Simulation summary

Rb3Cr(OH)6 (R-3c)
functional: r²SCAN+U
energy above the convex hull: 0.0 meV atom⁻¹
theoretical density: 3.36 g/cm³